Computed values

compound, space group, functional, result
C15H10KNO5, "P21, #4", r2SCAN+rVV10, volume of the conventional unit cell (Z = 2) 616.3 Å³
CoCuRu, "Imm2, #44", PBE, volume of the conventional unit cell 73.29 Å³; number of atoms in the cell 6
titanium monosulfide, "P63/mmc, #194", PBE, volume of the conventional unit cell (4 atoms) 59.50 Å³
hafnium carbide, "P63mc, #186", PBEsol, volume of the conventional unit cell (8 atoms) 114.6 Å³
MoVH, "Cm, #8", AM05, volume of the conventional unit cell (6 atoms) 61.63 Å³
CrBeN2, "P63/mmc, #194", MACE-MPA-0 (machine-learned potential), volume of the conventional unit cell 58.20 Å³; number of atoms in the cell 8; volume per atom 7.276 Å³
MnFeCo2, Imm2, PET-OMat-S (machine-learned potential), volume of the conventional unit cell 93.19 Å³; number of atoms in the cell 8
Al5AgNi4, "P4/mmm, #123", r2SCAN+rVV10, volume of the conventional unit cell 125.2 Å³; number of atoms in the cell 10
NiSc2Sb, "Amm2, #38", AM05, volume of the conventional unit cell (Z = 2) 156.3 Å³
HfK2S2F2, "Pbam, #55", r2SCAN+rVV10, volume of the conventional unit cell (14 atoms) 300.9 Å³
V2HfTaN4, "Pmm2, #25", r2SCAN+SOC, volume of the conventional unit cell 80.07 Å³; number of atoms in the cell 8
Ti10Co2N5TeI2, "P-4m2, #115", r2SCAN, volume of the conventional unit cell (40 atoms) 704.0 Å³